Calculated properties

We ran PBEsol+DMFT on the (111) surface of Co₆BSn₂ (Fm3̄m) (12.9 Å film) and found that its electronic specific heat coefficient Cel/T is 68.301 mJ/(mol K²).
We ran r2SCAN, harmonic, at constant volume on K₂Mg₃S₄ (P2/c) and found that its molar heat capacity at constant volume at 298 K (harmonic, r²SCAN) is 203.4 J/(mol K).
When MgAu₂Al (P4/mmm) is calculated with r2SCAN, the E_hull is 57 meV atom⁻¹, the cohesive energy (E_coh) is 3.51 eV atom⁻¹, the total DOS at the Fermi energy is 0.25 per eV per atom, the unrenormalized Sommerfeld coefficient γ0 is 2.36 mJ/(mol K²), the density is 11.12 g/cc and the heat of formation with spin-orbit effects included is -0.492 eV atom⁻¹.
When AgCd2InS4 (Cm) is calculated with r2SCAN+rVV10, the vibrational contribution to the entropy at 50 K is 61.6 J/(mol K), the vibrational contribution to the entropy at 100 K is 128.8 J/(mol K), the vibrational contribution to the entropy at 200 K is 231.2 J/(mol K), the vibrational contribution to the entropy at 298 K is 301.6 J/(mol K), the vibrational contribution to the entropy at 600 K is 436.0 J/(mol K) and the vibrational contribution to the entropy at 1000 K is 536.8 J/(mol K).
When Cu₂CdSnTe₂S₂ (C2) is calculated with r2SCAN+rVV10, quasi-harmonic to first order, at constant pressure, with the electrons' part, if any, the heat capacity at constant pressure at 300 K (r2SCAN) is 190.4 J/(mol K).
We ran PBEsol+DMFT on HfV₃S₅Te₃ (P3m1) and found that its electronic specific heat coefficient Cel/T is 65.21 mJ/(mol K²).
We ran r2SCAN on Mg₃Ca (Fm3̄m) and found that its lowest zone-center optical phonon frequency (negative if imaginary) is 169.8 cm^-1, its mean linear expansion coefficient α at 300 K is 23.00 ×10⁻⁶ K⁻¹, its mode-averaged Grüneisen parameter at T = 300 K is 1.459, its Cp (300 K) is 98.56 J/(mol K) and its standard entropy at 298.15 K is 135.08 J/(mol K).
When Hf₂NbVGe₂ (Immm) is calculated with r2SCAN, the E_hull is 3 meV atom⁻¹, the cohesive energy (E_coh) is 5.96 eV atom⁻¹, the total DOS at the Fermi energy is 0.42 per eV per atom, the unrenormalized Sommerfeld coefficient γ0 is 6.00 mJ/(mol K²), the density is 10.34 g/cc and the heat of formation with spin-orbit effects included is -0.693 eV atom⁻¹.
We ran r2SCAN on Y₂NiGe₂ (C2/m) and found that its E_hull is 10 meV atom⁻¹, its cohesive energy (E_coh) is 5.02 eV atom⁻¹, its total DOS at the Fermi energy is 0.49 per eV per atom, its unrenormalized Sommerfeld coefficient γ0 is 5.80 mJ/(mol K²) and its density is 6.43 g/cc.
We ran r2SCAN+rVV10 on Y₄GeSb₂Te (P2/m) and found that its E_hull is 33 meV atom⁻¹, its cohesive energy (E_coh) is 5.08 eV atom⁻¹, its total DOS at the Fermi energy is 0.15 per eV per atom, its unrenormalized Sommerfeld coefficient γ0 is 2.80 mJ/(mol K²), its density is 5.84 g/cc and its heat of formation with spin-orbit effects included is -1.384 eV atom⁻¹.
When La2Te5 (Cmcm) is calculated with r2SCAN+rVV10, the E_hull is 0.0 meV atom⁻¹, the cohesive energy (E_coh) is 4.42 eV atom⁻¹, the total DOS at the Fermi energy is 0.18 per eV per atom, the unrenormalized Sommerfeld coefficient γ0 is 2.87 mJ/(mol K²), the density is 6.77 g/cc and the heat of formation with spin-orbit effects included is -1.416 eV atom⁻¹.
We ran r2SCAN on HfPd₆Au (P4/mmm) and found that its E_hull is 3 meV atom⁻¹, its cohesive energy (E_coh) is 4.81 eV atom⁻¹, its total DOS at the Fermi energy is 0.57 per eV per atom, its unrenormalized Sommerfeld coefficient γ0 is 10.72 mJ/(mol K²), its density is 13.41 g/cc and its heat of formation with spin-orbit effects included is -0.508 eV atom⁻¹.
We ran r2SCAN on YZn₂Sn (P4/mmm) and found that its E_hull is 125 meV atom⁻¹, its cohesive energy (E_coh) is 2.99 eV atom⁻¹, its total DOS at the Fermi energy is 0.28 per eV per atom, its unrenormalized Sommerfeld coefficient γ0 is 2.60 mJ/(mol K²), its density is 6.86 g/cc and its heat of formation with spin-orbit effects included is -0.410 eV atom⁻¹.
When lanthanum oxytelluride (La2O2Te) (I4/mmm) is calculated with r2SCAN, the standard entropy at 298.15 K is 156.15 J/(mol K).
When Ba₂Sb (Pnma) is calculated with r2SCAN+rVV10, the E_hull is 26 meV atom⁻¹, the cohesive energy (E_coh) is 3.51 eV atom⁻¹, the total DOS at the Fermi energy is 0.08 per eV per atom, the unrenormalized Sommerfeld coefficient γ0 is 0.57 mJ/(mol K²), the density is 5.28 g/cc and the heat of formation with spin-orbit effects included is -1.098 eV atom⁻¹. Experimentally, Ba2Sb (La2Sb type, I4/mmm) has a density of 5.23 g/cm³ (X-ray diffraction).
When V₄W₂C₃As₃ (C2/c) is calculated with r2SCAN, the E_hull is 103 meV atom⁻¹, the cohesive energy (E_coh) is 5.89 eV atom⁻¹, the total DOS at the Fermi energy is 0.54 per eV per atom, the unrenormalized Sommerfeld coefficient γ0 is 15.2 mJ/(mol K²), the density is 9.32 g/cc and the heat of formation with spin-orbit effects included is -0.376 eV atom⁻¹.
When Ta₀.₃₆Al₀.₃₅Hf₀.₂₉O₂ glass is calculated with r2SCAN+rVV10 (remark: a learned potential made the glass), the S_vib at T = 300 K is 2.19 k_B per atom and the zero-point energy is 76.5 meV atom⁻¹.
When ordered Sn₀.₂₅Ge₀.₇₅O₂ (Immm) is calculated with r2SCAN, the vibrational contribution to the entropy at 50 K is 1.5 J/(mol K), the vibrational contribution to the entropy at 100 K is 7.8 J/(mol K), the vibrational contribution to the entropy at 200 K is 26.4 J/(mol K), the vibrational contribution to the entropy at 298 K is 44.7 J/(mol K), the vibrational contribution to the entropy at 600 K is 87.3 J/(mol K) and the vibrational contribution to the entropy at 1000 K is 123.0 J/(mol K).
We ran r2SCAN on Na5Os3O12 (P31m) and found that its E_hull is 16 meV atom⁻¹, its cohesive energy (E_coh) is 4.65 eV atom⁻¹, its total DOS at the Fermi energy is 0.18 per eV per atom, its unrenormalized Sommerfeld coefficient γ0 is 8.6 mJ/(mol K²), its density is 5.93 g/cc and its heat of formation with spin-orbit effects included is -1.465 eV atom⁻¹.
We ran r2SCAN on Pt₂Ge (I4/mmm) and found that its E_hull is 0.0 meV atom⁻¹, its cohesive energy (E_coh) is 5.51 eV atom⁻¹, its total DOS at the Fermi energy is 0.25 per eV per atom, its unrenormalized Sommerfeld coefficient γ0 is 1.77 mJ/(mol K²), its density is 15.42 g/cc and its heat of formation with spin-orbit effects included is -0.384 eV atom⁻¹.
We ran r2SCAN on Ti₂WCu (Fm3̄m) and found that its E_hull is 102 meV atom⁻¹, its cohesive energy (E_coh) is 5.32 eV atom⁻¹, its total DOS at the Fermi energy is 0.72 per eV per atom, its unrenormalized Sommerfeld coefficient γ0 is 6.84 mJ/(mol K²), its density is 9.52 g/cc and its heat of formation with spin-orbit effects included is 0.007 eV atom⁻¹.
When Ga₂SbBi (P4̄m2) is calculated with PET-OMAD-S (machine-learned potential), the standard entropy at 298.15 K is 172.44 J/(mol K).
When YbGa₂ (P6₃/mmc) is calculated with r2SCAN, the E_hull is 0.0 meV atom⁻¹, the cohesive energy (E_coh) is 3.24 eV atom⁻¹, the total DOS at the Fermi energy is 0.29 per eV per atom, the unrenormalized Sommerfeld coefficient γ0 is 2.07 mJ/(mol K²), the density is 8.61 g/cc and the heat of formation with spin-orbit effects included is -0.671 eV atom⁻¹.
When La2MgZn2 (P4/mbm) is calculated with r2SCAN, the E_hull is 43 meV atom⁻¹, the cohesive energy (E_coh) is 2.76 eV atom⁻¹, the total DOS at the Fermi energy is 0.88 per eV per atom, the unrenormalized Sommerfeld coefficient γ0 is 10.35 mJ/(mol K²) and the density is 5.32 g/cc.
We ran PBEsol+DMFT on beta-NbPt₃ (-3.6% biaxial strain in the (010) plane) and found that its electronic specific heat coefficient Cel/T is 4.536 mJ/(mol K²).
When Cu2Si (P-62m) is calculated with r2SCAN, the E_hull is 96 meV atom⁻¹, the cohesive energy (E_coh) is 4.12 eV atom⁻¹, the total DOS at the Fermi energy is 0.22 per eV per atom, the unrenormalized Sommerfeld coefficient γ0 is 1.56 mJ/(mol K²) and the density is 7.13 g/cc.
When HfMoNi₆ (P6̄m2) is calculated with r2SCAN, the E_hull is 41 meV atom⁻¹, the cohesive energy (E_coh) is 5.23 eV atom⁻¹, the total DOS at the Fermi energy is 0.62 per eV per atom, the unrenormalized Sommerfeld coefficient γ0 is 11.76 mJ/(mol K²), the density is 10.8 g/cc and the heat of formation with spin-orbit effects included is -0.240 eV atom⁻¹.
When the (101̄1) surface of CoNi (R3̄m) (8.5 Å film) is calculated with PBEsol+DMFT, the electronic specific heat coefficient Cel/T is 41.20 mJ/(mol K²).
We ran r2SCAN on calcium pyroniobate (Ca2Nb2O7) (P1̄) and found that its Cv (T = 50 K) is 36 J/(mol K), its Cv (T = 100 K) is 99 J/(mol K), its Cv (T = 200 K) is 173 J/(mol K), its Cv (T = 298 K) is 210 J/(mol K), its Cv (T = 600 K) is 253 J/(mol K) and its Cv (T = 1000 K) is 266 J/(mol K). Experiment gives Ca2Nb2O7 (phase not stated) a heat capacity of 218.1 J/(mol K) (298.15 K).
We ran PBEsol+DMFT on the (110) surface of HfRuSb (F4̄3m) (4.4 Å film) and found that its electronic specific heat coefficient Cel/T is 9.384 mJ/(mol K²).
When Sr₂Zn₃Ga₅ (P4̄m2) is calculated with r2SCAN, the E_hull is 25 meV atom⁻¹, the cohesive energy (E_coh) is 2.63 eV atom⁻¹, the total DOS at the Fermi energy is 0.35 per eV per atom, the unrenormalized Sommerfeld coefficient γ0 is 8.3 mJ/(mol K²) and the density is 5.87 g/cc.
We ran r2SCAN on ScAu₂Al (Fm3̄m) and found that its vibrational contribution to the entropy at 50 K is 42.4 J/(mol K), its vibrational contribution to the entropy at 100 K is 83.2 J/(mol K), its vibrational contribution to the entropy at 200 K is 140.0 J/(mol K), its vibrational contribution to the entropy at 298 K is 177.2 J/(mol K), its vibrational contribution to the entropy at 600 K is 245.6 J/(mol K) and its vibrational contribution to the entropy at 1000 K is 296.0 J/(mol K).